Crystal; Symmetry; Case; Method; Calculated band gap [eV]
Cr2P5O15; P2/c; -; r2SCAN+U; 0.25
Sr2Os4GeP3; Amm2; at 6 GPa; GGA-PBEsol; 0.00
ordered Hg0.5Zn0.5Se; R3m; -; r2SCAN0; 1.46
Ta2Sn3S6Se4; P3m1; -; HSE; 0.00